Simulation summary

ZnCoF5 (space group C2/c) / r²SCAN+U and HSE06 / strongest infrared line wavenumber 572 1/cm / integrated IR intensity (strongest peak) 694 km/mol / total IR intensity 2280 km/mol / highest infrared-active longitudinal optical mode frequency 707 1/cm
Ba$_{2}$CuScO$_{4}$ (space group P4/mmm, No. 123) / DFT-r2SCAN / strongest infrared line wavenumber 294 1/cm / integrated IR intensity (strongest peak) 1767 km/mol / total IR intensity 6475 km/mol / highest infrared-active longitudinal optical mode frequency 728 1/cm